Computed values

When tetragonal B2 Cu2 O6 Sr1 [I4/mcm, no. 140] is calculated with r2SCAN+U, the magnetic moment is 0.00 μ_B/atom.
We ran r2SCAN on triclinic Al3 Ba3 Ga3 O12 Sr1 Te1 [P1, no. 1] and found that its magnetic moment is 0.00 μ_B/atom.
We ran r2SCAN on rhombohedral Y-Co-Ru compound Y2Co3Ru [R-3m, no. 166] and found that its magnetic moment is 0.74 μ_B/atom.
When half-Heusler TaCoSn [F-43m, no. 216] is calculated with r2SCAN, the magnetic moment is 0.00 μ_B/atom.
We ran r2SCAN+rVV10 on triclinic SnF3 (tin fluoride) [P-1, no. 2] and found that its magnetic moment is 0.00 μ_B/atom.
When monoclinic La4GaTe3 (lanthanum gallium telluride) [P2/c, no. 13] is calculated with r2SCAN+rVV10, the magnetic moment is 0.00 μ_B/atom.
We ran r2SCAN+U on monoclinic Ni5O7 (nickel oxide) [C2/m, no. 12] and found that its magnetic moment is 0.00 μ_B/atom.
When tetragonal FeGa2S4 (iron gallium sulfide) [I-4, no. 82] is calculated with r2SCAN, the magnetic moment is 0.00 μ_B/atom.
When monoclinic Rb3PdF6 (rubidium palladium fluoride) [P21/c, no. 14] is calculated with r2SCAN, the magnetic moment is 0.00 μ_B/atom.
We ran PBE on L12 ScRh3 and found that its magnetic moment is 0.00 μ_B/atom.
We ran r2SCAN on BaPdSc2O6 [I4/mmm] and found that its magnetic moment is 0.00 μ_B/atom.
We ran r2SCAN+rVV10 on C14H16FeN2O6 [P21/c] and found that its magnetic moment is 0.10 μ_B/atom.
When monoclinic ScGa7N8 (scandium gallium nitride) [Cm, no. 8] is calculated with r2SCANh, the magnetic moment is 0.00 μ_B/atom.
When orthorhombic Fe-Pd-Zn compound FePd8Zn2 [Immm, no. 71] is calculated with r2SCAN, the magnetic moment is 0.41 μ_B/atom.
We ran r2SCAN on orthorhombic Mg-Pt-Sn compound MgPt3Sn5 [Imm2, no. 44] and found that its magnetic moment is 0.00 μ_B/atom.
We ran r2SCAN+D3(BJ)-ATM on VCl2 [C2/m] (+4.5% shear strain between [010] and [001]) and found that its magnetic moment is 0.00 μ_B/atom.